Calculations on Zr2Ta3Ge4 (P21/c) with r2SCAN yield a states at the Fermi level of 0.33 per eV per atom.